Compound	Space group	Functional	Result
Hf2VC3	Immm	PBEsol+DMFT at 600 K with a fixed double counting	magnetic ions' share of the states at the poorer edge of the gap by DMFT, taken as 0 if there is no gap or a wide band sets it 0.00 %; electronic heat capacity coefficient by DMFT 6.36 mJ/(mol K²)
TiRuNiAl	F-43m	PBEsol+DMFT	electronic heat capacity coefficient γ 8.848 mJ/(mol K²)